Simulation summary

We ran r2SCAN on RbCa2Nb3O10 (P4/mmm, #123) and found that its unit cell volume is 229.8 Å³, its number of formula units Z is 1 and its volume per atom is 14.36 Å³. When Fe2MoO5 (P21/m) is calculated with r2SCAN+U, the unit cell volume is 227.8 Å³ and the number of atoms in the cell is 16. We ran r2SCAN+D3(BJ) on Zr2GePTe2 (P-4m2) (remark: doubtful: two programs disagree under rev-vdW-DF2) and found that its unit cell volume is 137.4 Å³, its number of atoms in the cell is 6 and its volume per atom is 22.90 Å³. We ran r2SCAN on Co2Zn11 (I-43m, #217) and found that its unit cell volume (52 atoms) is 690.0 Å³ and its volume per atom is 13.27 Å³. We ran PBEsol on HfZr2SiO8 (Pmm2, #25) and found that its unit cell volume is 126.2 Å³ and its number of formula units Z is 1. We ran PET-OMat-S (machine-learned potential) on KLuS2 (R-3m, #166) and found that its unit cell volume (hexagonal axes, 12 atoms) is 300.4 Å³. When K4ZnBiSb (R3m, #160) is calculated with r2SCAN, the unit cell volume (hexagonal axes, Z = 3) is 919.9 Å³. When HgP2 (Pna21, #33) is calculated with PBEsol, the unit cell volume is 270.6 Å³, the number of formula units Z is 4 and the volume per atom is 22.55 Å³. When HfFe6Ge6 (P6/mmm) is calculated with MACE-MPA-0 (machine-learned potential), the unit cell volume (Z = 1) is 179.2 Å³ and the volume per atom is 13.79 Å³. We ran PBEsol on CdZnIn4O8 (F-43m, #216) and found that its unit cell volume is 741.2 Å³ and its number of atoms in the cell is 56. When AlP (Pbam, #55) is calculated with LAK, the unit cell volume is 338.6 Å³ and the number of atoms in the cell is 16. We ran PBE on RuMo (Pm-3m, #221) and found that its unit cell volume is 30.14 Å³ and its number of formula units Z is 1.